Computed values

triclinic SrCaYBiO$_6$(100) slab [P$\bar{1}$], terminated by O over O and O, from the bulk band edges | DFT-HSE06 | surface electron affinity (EA) 3.1 eV